First-principles data

| Formula | Symmetry | Case | Functional | Remark | Result |
|---|---|---|---|---|---|
| Ba2NpI8 | No. 12 | - | r2SCAN+U | - | energy above the convex hull 89 meV/atom; density 4.47 g/cm^3 |
| LiYAuAl | No. 216 | - | LDA | - | min. optical phonon freq. at Γ (imag. as negative) 147.6 cm^-1 |
| Ti2AgAl3 | Amm2 | neutral Ag vacancy, 36-atom cell | SCAN+rVV10 | - | density of states N(E) averaged over approximately EF ± 0.4 eV 0.545 states/eV per atom; spin polarisation in the vicinity of the Fermi level -3.95 %; total spin magnetic moment of the cell 5.067 Bohr magnetons; highest spin moment of any atom 0.633 Bohr magnetons |
| Mg5Ni3O8 | R-3m | spins up-up-down | WC | - | net magnetization 0.1 μB per atom |
| HoTeI | No. 59 | - | the study of doping limits (r2SCAN+rVV10, against HSE06's band edges) | - | upper limit of the Fermi level under n-type doping, measured down from the CBM -0.57 eV; p-type dopability limit above the valence band edge 0.24 eV |
| AuPS2 | No. 6 | - | SevenNet-l3i5+D3(BJ) (machine-learned potential) | doubtful: it relaxed to a cell whose proportions differ from the given one's by over 8% | polycrystalline shear modulus in the Voigt-Reuss-Hill approximation 14.93 GPa; VRH Young's modulus 37.52 GPa; Poisson's ratio (Voigt–Reuss–Hill average) 0.256 |
| KCuUTe3 | Cmcm | - | r2SCAN+rVV10 | - | mean atoms-in-molecules (AIM) basin volume for K 21.9 Å³; mean atoms-in-molecules (AIM) basin volume for Cu 16.3 Å³; mean atoms-in-molecules (AIM) basin volume for U 22.2 Å³; mean atoms-in-molecules (AIM) basin volume for Te 42.8 Å³ |
| Rb3AuO(110) deposited on GaP(110) | - | - | r2SCAN+rVV10 | - | separation work 0.41 J m-2; minimum interfacial distance 3.52 Å |
| CaTa2O3(PO4)2 | No. 15 | at 300 K | r2SCAN | - | phonon thermal conductivity (κph) 3.0 W m-1 K-1; monoisotopic lattice thermal conductivity 3.0 W m-1 K-1; κL at 100 nm grain size 2.3 W m-1 K-1; thermal diffusivity α (lattice only) 1.4 mm²/s; isochoric volumetric heat capacity 2.15 MJ/(m³ K); heat-capacity-weighted phonon–phonon linewidth in per cent of frequency 2.3 |
| Pd8Ge2Se | No. 12 | - | r2SCAN | - | ΔHf -0.4 eV per atom |
| Y2Pt2Ga | C2/c | - | r2SCAN | - | Fermi-level DOS including spin-orbit effects 0.60 per eV per atom |
| Pb4Sn2S3Se3 | No. 8 | - | mBJ | doubtful | CBM effective mass 0.21 m₀ |
| MgSnN2 | I-42d | - | PBEsol on HSE06 bands with spin–orbit coupling | - | isotropic average of the electron mobility at room temperature 1017 cm² V⁻¹ s⁻¹; electron mobility perpendicular to the c axis at room temperature 1028 cm² V⁻¹ s⁻¹; c-axis electron mobility μn (300 K) 994.3 cm² V⁻¹ s⁻¹; μe along the stress axis at room temperature 1028 cm² V⁻¹ s⁻¹; average μe perpendicular to the stress direction at room temperature 1011 cm² V⁻¹ s⁻¹ |
| La6Si2Bi | No. 71 | - | r2SCAN | - | product of resistivity and electron mean free path along the least favourable axis 45.8 ×10⁻¹⁶ Ω m²; degree of spin polarization of the current 28 % |
| Ca9In3O2 | No. 12 | - | r2SCAN | - | average phonon frequency of the Ca atoms 158 cm^-1; average phonon frequency of the In atoms 82 cm^-1; average phonon frequency of the O atoms 301 cm^-1 |
| BaGaF5 | No. 19 | native Ba interstitial, in the growth that favours it most | r2SCAN with HSE06 band edges | further charges may be stable | defect formation energy at the valence band maximum (q = +2) -5.70 eV; defect formation energy at the valence band maximum (q = 0) 7.64 eV |